Compound  Space group  Functional  Result
Rh4Sn7Pb  P-43m, No. 215  MACE-MPA-0 (machine-learned potential)  unit cell volume (12 atoms) 265.6 Å³
Bi4Te4SeS  P2/m  PET-OMAD-S+D3(BJ) (machine-learned potential)  unit-cell volume 293.0 Å³; number of formula units Z 1